rhombohedral Mg<sub>2</sub>Pd<sub>2</sub>In (R-3m)
functional: r2SCAN
resistivity × MFP, worst axis: 14.8 ×10⁻¹⁶ Ω m²

hexagonal GaTe, Sb on the Te site, in the growth that favours it most
functional: r2SCAN+rVV10 with HSE06 band edges
charge-state 0 formation energy (E<sub>F</sub> at the VB maximum): 0.75 eV
charge-state -1 formation energy (E<sub>F</sub> at the VB maximum): 0.79 eV